WSiC2 [No. 160] by r²SCAN → cell volume V (hexagonal axes, 12 atoms) 139.7 Å³
Pt2LiAg3H4 [No. 5] by PET-OMat-S (machine-learned potential) → cell volume V 235.0 Å³, number of formula units Z 2, volume per atom 11.75 Å³
BaAgP [No. 194] by r2SCAN+rVV10 → cell volume V 154.3 Å³, number of atoms in the cell 6
Zn2InNO2 [No. 36] by HSE06 → cell volume V (24 atoms) 314.8 Å³
La2In2N3F3 [No. 6] by PBEsol → cell volume V (10 atoms) 159.0 Å³, volume per atom 15.90 Å³
In2Al2As3Sb [R3m] by MS1 → cell volume V (hexagonal axes) 655.0 Å³, number of atoms in the cell 24
Al2In3Ga3N8 [No. 156] by r²SCAN → cell volume V 202.5 Å³, number of formula units Z 1, volume per atom 12.66 Å³
TiV2 [P63/mmc] by r²SCAN → cell volume V 176.6 Å³, number of formula units Z 4
rocksalt PbSe by r²SCAN → cell volume V 235.9 Å³, number of atoms in the cell 8
Mg6Ti9N16 [C2/m] by r²SCAN → cell volume V 621.9 Å³, number of formula units Z 2
Mn3VF8 [No. 162] by r2SCAN+U → cell volume V 456.1 Å³, number of formula units Z 3
sulvanite-type Cu3TaTe4 by r2SCAN+rVV10 → cell volume V 206.2 Å³, number of formula units Z 1